First-principles data

When AgHgVO4 [C2/c] is calculated with r2SCAN, harmonic, the upper-to-lower edge frequency ratio of the lowest phonon band gap (r2SCAN, 1 if no gap) is 1.09, the r2SCAN zero-point vibrational energy is 57.6 meV/atom and the r2SCAN vibrational entropy at 298 K is 205.8 J/(mol K).
We ran PBEsol+DMFT on NbTaSi2C4 [P3m1] (-2.4% axial strain in the [11-20] direction) and found that its coefficient of the T-linear term in the electronic heat capacity is 7.264 mJ/(mol K²).
We ran r2SCAN on MnFeGa [I4mm] and found that its energy above the convex hull is 98 meV/atom, its atomisation energy per atom is 3.65 eV atom⁻¹, its DOS at EF is 0.91 per eV per atom, its Sommerfeld parameter γ from the bare DOS at EF is 6.39 mJ/(mol K²) and its D_calc is 7.50 g cm⁻³.
We ran r2SCAN on Y2MgRuC [P4/mmm] and found that its energy above the convex hull is 0.0 meV/atom, its atomisation energy per atom is 5.15 eV atom⁻¹, its DOS at EF is 0.31 per eV per atom, its Sommerfeld parameter γ from the bare DOS at EF is 3.65 mJ/(mol K²) and its D_calc is 5.27 g cm⁻³.
We ran r2SCAN on BaSrLa2Ir [P4/mmm] and found that its energy above the convex hull is 96 meV/atom, its atomisation energy per atom is 4.08 eV atom⁻¹, its DOS at EF is 0.81 per eV per atom, its Sommerfeld parameter γ from the bare DOS at EF is 9.55 mJ/(mol K²), its D_calc is 5.65 g cm⁻³ and its SOC-corrected formation energy is -0.302 eV atom⁻¹.
When La8In3 [C2/m] is calculated with r2SCAN, the energy above the convex hull is 33 meV/atom, the atomisation energy per atom is 3.90 eV atom⁻¹, the DOS at EF is 1.00 per eV per atom, the Sommerfeld parameter γ from the bare DOS at EF is 26.0 mJ/(mol K²) and the D_calc is 6.75 g cm⁻³.
We ran r2SCAN on ScAu7Zn5 [Imm2] and found that its energy above the convex hull is 57 meV/atom, its atomisation energy per atom is 3.04 eV atom⁻¹, its DOS at EF is 0.36 per eV per atom, its Sommerfeld parameter γ from the bare DOS at EF is 10.9 mJ/(mol K²), its D_calc is 13.35 g cm⁻³ and its SOC-corrected formation energy is -0.332 eV atom⁻¹.
When Sr2(SO3)(SO4) [Cm] is calculated with r2SCAN, the isochoric molar heat capacity at 50 K is 47 J/(mol K), the isochoric molar heat capacity at 100 K is 103 J/(mol K), the isochoric molar heat capacity at 200 K is 158 J/(mol K), the isochoric molar heat capacity at 298 K is 191 J/(mol K), the isochoric molar heat capacity at 600 K is 241 J/(mol K) and the isochoric molar heat capacity at 1000 K is 261 J/(mol K).
We ran PBEsol+DMFT on RuPd3Ge2Si2 [P4mm] ((001) in-plane biaxial strain of -0.75%) and found that its coefficient of the T-linear term in the electronic heat capacity is 16.728 mJ/(mol K²).
When palladosilicide (Pd2Si) is calculated with r2SCAN, the electronic specific heat Cel is 0.3 J/(mol K).
We ran r2SCAN+rVV10 on amorphous Zr0.64Ti0.08Nb0.06Te0.22O2.03 (remark: a learned potential made the glass) and found that its phonon contribution to the entropy at room temperature is 2.36 k_B per atom and its zero-point energy is 67.9 meV/atom.
We ran r2SCAN on CoIrZnAl [F-43m] and found that its energy above the convex hull is 75 meV/atom, its atomisation energy per atom is 4.70 eV atom⁻¹, its DOS at EF is 0.23 per eV per atom, its Sommerfeld parameter γ from the bare DOS at EF is 2.16 mJ/(mol K²), its D_calc is 11.15 g cm⁻³ and its SOC-corrected formation energy is -0.462 eV atom⁻¹.